First-principles data

niobium iron antimonide (space group #216) by DFT-r2SCAN => mean phonon frequency (Nb) 192 cm-1, mean phonon frequency (Fe) 255 cm-1, mean phonon frequency (Sb) 168 cm-1